First-principles data

Task: estimate the GGA-PBEsol result for Cu2 Sn1 Y2 (space group Cmmm, no. 65).
Answer: lattice parameter a 4.251 Å, unit cell dimension b 13.53 Å, cell length c 3.567 Å, calculated density 6.855 g/cm³ and average nearest-neighbor distance 2.693 Å

Task: estimate the r²SCAN result for Al2 Sn4 Sr3 (space group C2/m, no. 12).
Answer: C11 53.5 GPa, C12 39.0 GPa, C13 19.9 GPa, C22 89.2 GPa, C23 16.4 GPa and C33 85.6 GPa

Q: What does r²SCAN give for ZnAl5 (space group P4/mmm)?
A: The reflection dip wavelength λ_dip is 690 nm and the reflectivity at the bottom of the spectral dip is 77 %.

Q: What does r²SCAN give for PrInO3 (space group Pnma)?
A: The calculated density is 7.28 g/cm³ and the energy above the convex hull of competing phases is -30 meV per atom.

Task: estimate the r2SCAN+rVV10 result for Br6 In2 Pu1 Rb1 (space group P1, no. 1).
Answer: net magnetic moment μ 0.0 Bohr magnetons per atom

Q: What does r²SCAN give for B6 Be4 O12 S1 (space group I-43m, no. 217)?
A: The distance between the nearest boron and oxygen atoms is 1.47 Å, the distance between the nearest beryllium and oxygen atoms is 1.64 Å and the distance between the nearest beryllium and sulfur atoms is 2.18 Å.

Task: estimate the r²SCAN result for O5 Sc2 Ti1 (space group Cmc21, no. 36) (at a temperature of 300 K).
Answer: phonon frequency at 50% of cumulative κ_lat (grain size 100 nm) 104 1/cm and phonon frequency at 90% of cumulative κ_lat (grain size 100 nm) 308 1/cm

Q: What does r2SCAN+rVV10 give for C4H8Br2O2Zn (space group P21/c, no. 14)?
A: The ΔHf is -0.5 eV per atom.

Q: What does r2SCAN+rVV10 give for Cd1 Np2 Rb2 Se6 (space group C2/m, no. 12)?
A: The energy separation to the next valence band of the same spin is 0.01 eV.

Task: estimate the r2SCAN+U result for CaNiP4O12 (space group C2/c).
Answer: mass-specific isochoric heat capacity at 298 K 0.685 J/(g K)

Q: What does r2SCAN+rVV10 give for LaPdIn5 (space group P4/mmm)?
A: The modulus of elasticity in shear is 34 GPa and the E is 88 GPa.

Task: estimate the HSE06 result for a missing Ga atom in epsilon-gallium monoselenide (on the 2g position, fractional coordinates 0, 0, 0.08) (remark: further charges may be stable).
Answer: transition level ε(2-/1-) measured from the VBM 1.79 eV, transition level ε(2-/1-) measured down from the CBM 0.06 eV, transition level ε(3-/2-) measured from the VBM 1.84 eV and transition level ε(3-/2-) measured down from the CBM 0.00 eV